Simulation summary

Cs3RbSn4Bi2Sb2 (Cm), 1/1 superlattice / r2SCAN meta-GGA / mean atomic volume 42.3 Å^3/atom
CoGe2 (Cmce), biaxial ε_∥ = +1.5%, (001) plane / PET-OMat-S (machine-learned potential) (remark: without LO-TO splitting) / highest-frequency Γ mode without LO–TO splitting 262 cm^-1
(100)-oriented AuCu3 surface (I4/mmm), d_slab = 3.7 Å / r2SCAN meta-GGA / surface energy per unit area 1.53 J/m2
InAlPSb (P3m1), neutral phosphorus-on-antimony antisite defect (P(Sb)), supercell of 36 atoms / MS-B86bl / density of states N(E) averaged over approximately E_F ± 0.4 eV 0.054 states/eV per atom
RbLiCe2S4 (Cmcm), at T = 600 K / r²SCAN+rVV10 / median free path of the heat carriers 19 nm / median velocity of the phonons responsible for heat conduction 2.2 km/s / thermal-conductivity-weighted median phonon lifetime 7.8 ps
Tb2SiO5 (P21/c) / HSE06 hybrid DFT (remark: 4f levels left out) / calculated direct band gap 6.63 eV
Ni13In9 (C2/m) / r2SCAN meta-GGA / heat of formation -0.13 eV per atom
YSc(AsO4)2 (I-4m2) / HSE06 hybrid DFT / ε_∞ 3.40 / index of refraction (n) 1.84 / birefringence 0.130 / below-bandgap Fresnel reflectance 0.088 / electronic polarizability α_e 15.7 Å³ per formula unit
Ti6IrPd (I4/mmm) / r2SCAN meta-GGA / Fermi-level density of states g(E_F) in the presence of SOC 1.04 per eV per atom
MgTi2Se4 (C2/m) / r2SCAN meta-GGA / Mg-site V_zz -0.60 ×10²¹ V/m² / η_Q(Mg) 0.27 / Mg quadrupolar coupling magnitude 2.91 MHz / highest Mg NQR frequency 0.861 MHz / Ti-site V_zz -2.89 ×10²¹ V/m² / η_Q(Ti) 0.05
Cd4SeTe3 (Pm), biaxial ε_∥ = -0.5%, (001) plane / HSE06 hybrid DFT (remark: without LO-TO splitting) / highest-frequency Γ mode without LO–TO splitting 172 cm^-1
SbAsSe3 (Pnma), selenium self-interstitial (Se(i)) / r²SCAN+rVV10 with HSE06 band edges / zero-phonon transition energy for electron capture by the q = +1 defect 0.49 eV / lattice relaxation energy for electron capture by the +1 charge state 0.39 eV
AlWO4 (C2/m), vacant oxygen site (Va(O)), 8j position, fractional coordinates 0.15, 0.25, 0.3, at the defect's most favourable allowed chemical potentials / r²SCAN with HSE06 band edges (remark: further charges may be stable) / formation energy with the Fermi level at midgap 1.60 eV
HfNbCAs (P-3m1) / r2SCAN meta-GGA / imaginary part of the dielectric constant due to interband transitions at 0.5 eV 53 / imaginary part of the dielectric constant due to interband transitions at 0.75 eV 53 / imaginary part of the dielectric constant due to interband transitions at 1 eV 41 / imaginary part of the dielectric constant due to interband transitions at 1.25 eV 32 / imaginary part of the dielectric constant due to interband transitions at 1.5 eV 25 / imaginary part of the dielectric constant due to interband transitions at 2 eV 19
SrCa3Au (Pm-3m) / r2SCAN meta-GGA / spectral position of the reflectivity minimum 440 nm / reflectivity at the bottom of the spectral dip 47 %
Sb4Se3S3 (P21/m), vacant sulfur site (Va(S)), atomic position 2e: 0.06, 0.25, 0.88 / r²SCAN+rVV10 with HSE06 band edges (remark: further charges may be stable) / (2+/2−) transition level above the valence band 1.08 eV / (2+/2−) transition level below the conduction band 0.45 eV
Ba2CaMg9 (R-3m) / r2SCAN meta-GGA / imaginary part of the dielectric constant due to interband transitions at 0.5 eV 121 / imaginary part of the dielectric constant due to interband transitions at 0.75 eV 61 / imaginary part of the dielectric constant due to interband transitions at 1 eV 34 / imaginary part of the dielectric constant due to interband transitions at 1.25 eV 19 / imaginary part of the dielectric constant due to interband transitions at 1.5 eV 14 / imaginary part of the dielectric constant due to interband transitions at 2 eV 12
ScRhSn (P63/mmc) / r2SCAN meta-GGA / mean atomic volume 18.5 Å^3/atom
Na3CrNp3S8 (R-3m) / r2SCAN meta-GGA / Fermi-level density of states g(E_F) in the presence of SOC 0.17 per eV per atom
Sr3Ga2SnGe (Imm2) / SevenNet-l3i5 (machine-learned potential) / isotropic shear modulus μ (Hill approximation) 16.46 GPa / modulus of elasticity (Hill average) 42.74 GPa / ν_H 0.298 / longitudinal sound velocity v_l (polycrystalline) 3.485 km/s / shear sound speed (polycrystalline) 1.869 km/s / Debye temperature derived from elastic moduli 200.2 K
CuTiTaO5 (P21/c) / r2SCAN meta-GGA / net spin moment 0.00 μB per atom
K3NpO2F5 (I41/a) / HSE06 hybrid DFT / calculated band gap 3.99 eV
InGa6As3Sb4 (Imm2), neutral vacant antimony site (Va(Sb)) (site 4 of 4), vs. pure elements, 28 atoms/cell / r2SCAN meta-GGA / formation energy E_f 3.13 eV
Sc2HfSi (P42/n) / r2SCAN meta-GGA / mean atomic volume 20.8 Å^3/atom
SrAg2Ge2 (I4/mmm) / r2SCAN meta-GGA / square root of the per-axis mean-square displacement (MSD) of Sr at 0 K 0.044 Å / square root of the per-axis mean-square displacement (MSD) of Ag at 0 K 0.045 Å / square root of the per-axis mean-square displacement (MSD) of Ge at 0 K 0.044 Å
CaIn4 (Imma) / r2SCAN meta-GGA / Ca 3d projected DOS at the Fermi level (states/eV per Ca atom) 0.37 / In 5s projected DOS at the Fermi level (states/eV per In atom) 0.093 / In 5p projected DOS at the Fermi level (states/eV per In atom) 0.34
RbCuMnTe2 (I-4m2) / WC / maximum atom-resolved spin moment 4.019 μB
Ta2Mn5AlB2 (P4/mbm) / r2SCAN meta-GGA / abs(m_spin) on Ta (SOC) 0.38 μB / total spin moment M_spin with spin–orbit coupling (SOC) 7.40 μB per formula unit
Zn4CoO5 (P3m1) / r²SCAN+U / max. atomic moment 2.46 μB / μ_0M 0.00 T / magnetic energy difference ΔE = E_other − E_FM (lowest-energy other order) -46 meV per magnetic atom
monoclinic La2SiO5, at T = 600 K / r2SCAN meta-GGA / ω at 50% κ_ph accumulation 46 cm^-1 / ω at 90% κ_ph accumulation 410 cm^-1
Be3Mn4Ge3O12S (P-43n) / r²SCAN+U and HSE06 (remark: signs depend on the cell's orientation) / piezoelectric coefficient e14 0.11 C/m²
Ca2(Se2O5)(SeO3) (P-1), hole-type charge carriers / HSE06+SOC (remark: The holes are so heavy that they may hop rather than move in bands, which the calculation assumes) / peak τ-scaled power factor σS²/τ at room temperature 7.3 ×10¹⁰ W/(m K² s) / peak τ-scaled power factor σS²/τ at 900 K 11 ×10¹⁰ W/(m K² s)